Computed values

CuLaBaTe3 (#62) by the study of doping limits (r2SCAN+rVV10, against HSE06's band edges) -> n-type doping limit below the conduction band minimum 0.22 eV, p-type Fermi-level pinning energy above the valence-band maximum 0.15 eV